DFT results

[DFT-HSE06] NaBeP (#187): cell volume V (Z = 1) = 51.89 Å³
[WC] ordered Li2Se0.5S0.5 (#123): unit cell volume (6 atoms) = 100.7 Å³
[DFT-r2SCAN] ScPd2Si2 (I4/mmm): unit-cell volume = 160.0 Å³, number of formula units Z = 2
[r²SCAN+rVV10] Ta2Ti3Mn (#166): cell volume V (hexagonal axes) = 285.0 Å³, number of atoms in the cell = 18
[PET-OMat-S (machine-learned potential)] NiTa2O6 (#2): unit cell volume = 348.8 Å³, number of formula units Z = 3
[r²SCAN+rVV10] hexagonal antiperovskite Ba3SbN: volume of the conventional unit cell (Z = 2) = 325.3 Å³, volume per atom = 32.53 Å³
[DFT-r2SCAN] Sc3Os3BeGe2 (P-62m): unit cell volume (9 atoms) = 137.1 Å³, volume per atom = 15.23 Å³
[r²SCAN+SOC] Li2MgY3S6 (#12): volume of the conventional unit cell = 477.3 Å³, number of formula units Z = 2, volume per atom = 19.89 Å³
[DFT (LDA)] MgCdSi2Sb4 (I-4): volume of the unit cell = 466.6 Å³, number of formula units Z = 2
[r²SCAN+D3(BJ)] V2In (I4/mmm): unit-cell volume = 93.44 Å³, number of atoms in the cell = 6
[PET-OMat-S (machine-learned potential)] HfFe2Ni3 (#44): unit cell volume = 153.4 Å³, number of atoms in the cell = 12, volume per atom = 12.79 Å³
[rVV10] C15 ScIr2 (Fd-3m): volume of the conventional unit cell = 416.4 Å³, number of atoms in the cell = 24, volume per atom = 17.35 Å³
[DFT-r2SCAN] Mg14HfZr (Pm): conventional cell volume = 357.3 Å³, number of formula units Z = 1, volume per atom = 22.33 Å³
[MACE-MPA-0 (machine-learned potential)] Pb2Mo2NO5 (#123): volume of the conventional unit cell = 137.3 Å³, number of atoms in the cell = 10, volume per atom = 13.73 Å³
[PET-OMAD-S (machine-learned potential)] ZrS2 (#29): volume of the unit cell = 233.6 Å³, number of formula units Z = 4
[SevenNet-l3i5 (machine-learned potential)] MnRuAs (#189): volume of the unit cell (9 atoms) = 134.0 Å³
[DFT-PBEsol] TiCo2CuAl2 (#38): volume of the unit cell (Z = 2) = 146.5 Å³
[DFT-PBEsol] V2NbMoC3 (R3m): cell volume (hexagonal axes) = 222.8 Å³, number of formula units Z = 3
[DFT-PBEsol] RbW2O6 (Fm-3m): unit cell volume (Z = 4) = 469.9 Å³, volume per atom = 13.05 Å³
[r²SCAN+U] brownmillerite Ca2MnAlO5: cell volume V (Z = 4) = 430.6 Å³, volume per atom = 11.96 Å³
[DFT-r2SCAN] TaMoC2 (#164): unit cell volume (Z = 1) = 44.33 Å³
[DFT-r2SCAN] MgZr2Mo (#123): conventional cell volume = 82.49 Å³, number of atoms in the cell = 4, volume per atom = 20.62 Å³
[MACE-MPA-0+D3(BJ) (machine-learned potential)] cubic HfO2 (#225): cell volume V = 128.6 Å³, number of formula units Z = 4
[DFT-r2SCAN] Cu3O2 (#65): conventional cell volume (10 atoms) = 155.0 Å³
[DFT-HSE06] Mg4ZnSe5 (#4): cell volume V = 514.6 Å³, number of formula units Z = 2
[DFT-PBEsol] Nb5V3Pd (#44): unit cell volume = 282.2 Å³, number of atoms in the cell = 18
[vdW-DF3-opt2] Cs2Ag2Cl (P4/mmm): cell volume V = 162.2 Å³, number of formula units Z = 1
[DFT-PBEsol] Fe2Co3Ni3 (#115): cell volume V (Z = 1) = 84.49 Å³
[DFT-PBEsol] SrAuZn3 (#107): conventional cell volume (Z = 2) = 201.1 Å³
[HSEsol] MoMnFeAl (#99): unit cell volume = 48.20 Å³, number of formula units Z = 1, volume per atom = 12.05 Å³
[DFT-r2SCAN] V2Ga5Al (P4/mmm): unit cell volume (8 atoms) = 114.5 Å³
[DFT-r2SCAN] Sc(ClO2)3 (#155): conventional cell volume (hexagonal axes) = 661.5 Å³, number of formula units Z = 3